Formula; Symmetry; Method; Result
rhombohedral Sc2Mg3Ag3; R3m, no. 160; r²SCAN; "cell volume V (hexagonal axes) 469.9 Å³; number of formula units Z 3"
KSrTiTaO6; F-43m; r²SCAN; cell volume V (Z = 4) 494.0 Å³
tetragonal Cu2InAuSn2; P-4m2, no. 115; BLYP; "cell volume V 137.4 Å³; number of atoms in the cell 6; volume per atom 22.90 Å³"
rhombohedral CsMnSiO4; R-3m, no. 166; r2SCAN+U; "cell volume V (hexagonal axes) 780.8 Å³; number of atoms in the cell 42"